{"compound": "LaCuGa3", "space_group": "Fmm2", "method": "GGA-PBEsol", "unit cell volume (Z = 4) [Å³]": 371.6}
{"compound": "RhVOF4", "space_group": "Pc", "method": "r2SCAN+U", "unit cell volume (Z = 4) [Å³]": 322.8, "volume per atom [Å³]": 11.53}
{"compound": "rhombohedral NiSe", "method": "GGA-PBEsol", "unit cell volume (hexagonal axes) [Å³]": 275.3, "number of formula units Z": 9}
{"compound": "Cd5CuO6", "space_group": "P31m", "method": "GGA-PBEsol", "unit cell volume [Å³]": 182.4, "number of atoms in the cell": 12}
{"compound": "CaLa2O4", "space_group": "Fd-3m", "method": "r²SCAN", "unit cell volume [Å³]": 1044, "number of formula units Z": 8, "volume per atom [Å³]": 18.63}
{"compound": "Rb3CaCr2Br9", "space_group": "P-3m1", "method": "r2SCAN+U+rVV10", "unit cell volume (15 atoms) [Å³]": 464.5, "volume per atom [Å³]": 30.97}
{"compound": "Cd3ZnSe4", "space_group": "Pm", "method": "PET-MAD-S 1.6 (machine-learned potential)", "unit cell volume [Å³]": 217.6, "number of formula units Z": 1}
{"compound": "Co2Pd2Cu", "space_group": "I4mm", "method": "PET-OMat-S (machine-learned potential)", "unit cell volume [Å³]": 129.1, "number of formula units Z": 2}